DFT results

compound; space group; theory; remark; energy of formation [eV/atom]
EuB2H6; C2/m; r2SCAN; -; -0.42
IrPd5Si3; I-4m2; BEEF-vdW; -; -0.57
Cu5Al3; Cmmm; HSE06; doubtful: it includes the strain energy of another functional's geometry; -0.22
Ag2HgSiS4; I-42m; r2SCAN; -; -0.41
Sc6AsP2Te3; C2/m; r2SCAN; -; -1.55
AgCaYF6; P3; PET-MAD-S 1.6 (machine-learned potential); -; -3.70
Y3Ta2N6; I4/mmm; r2SCAN; -; -1.59
LaNbO4; Cmc21; MACE-MPA-0 (machine-learned potential); -; -3.24
CaLa2PtN; P4/mmm; PBEsol; -; -0.85
RbCdI2Cl; P21/m; r2SCAN+rVV10; -; -1.32
L12 TiRh3; -; r2SCAN+D4; -; -0.67
CaGaAl; P4/nmm; r2SCAN; -; -0.47
CdHgSSe; P3m1; PET-OMat-S (machine-learned potential); -; -0.40
Ru2P2Se; Cmc21; r2SCAN+rVV10; -; -0.46
La3In2Al4; C2/m; r2SCAN; -; -0.56
LaU2O6; P21; r2SCAN+U; -; -3.73